{"compound": "YCo2Cu3", "space_group": "Pmma", "method": "r2SCAN meta-GGA", "cell volume [Å³]": 171.6, "number of atoms in the cell": 12}
{"compound": "MgAl2GeN4", "space_group": "I-4", "method": "PET-MAD-S 1.6 (machine-learned potential)", "cell volume [Å³]": 176.6, "number of atoms in the cell": 16}
{"compound": "Rb2PdF6", "space_group": "Fm-3m", "method": "DFT (PBEsol)", "cell volume [Å³]": 627.0, "number of formula units Z": 4}
{"compound": "SrPdAuAg", "space_group": "I-4m2", "method": "PET-MAD-S 1.6 (machine-learned potential)", "cell volume (Z = 2) [Å³]": 165.2}
{"compound": "CoGaAl", "space_group": "Cmcm", "method": "r2SCAN meta-GGA", "cell volume (Z = 24) [Å³]": 1050}
{"compound": "α-Zr", "space_group": "P63/mmc", "method": "revTPSS", "cell volume [Å³]": 45.74, "number of atoms in the cell": 2}
{"compound": "CeTi2Ge2Sb", "space_group": "P4mm", "method": "MACE-MPA-0 (machine-learned potential)", "cell volume [Å³]": 128.3, "number of formula units Z": 1}
{"compound": "Li4Ni5Al11", "space_group": "I4/m", "method": "DFT (PBE)", "cell volume [Å³]": 516.0, "number of atoms in the cell": 40}
{"compound": "LaOBr", "space_group": "P4/nmm", "method": "DFT (PBEsol)", "cell volume [Å³]": 124.4, "number of formula units Z": 2}
{"compound": "LuWO4", "space_group": "Cmmm", "method": "DFT (PBEsol)", "cell volume [Å³]": 149.2, "number of formula units Z": 2}
{"compound": "NaSb3O4I2", "space_group": "P1", "method": "r2SCAN meta-GGA", "cell volume [Å³]": 229.1, "number of formula units Z": 1, "volume per atom [Å³]": 22.91}
{"compound": "BaSrAu", "space_group": "P2/m", "method": "MS0", "cell volume [Å³]": 281.6, "number of atoms in the cell": 6}